Computed values

amorphous Ta43Al23Zr18Hf16 oxide
functional: r2SCAN+rVV10
remark: a learned potential made the glass
high-frequency dielectric constant: 4.09
static relative permittivity: 17.0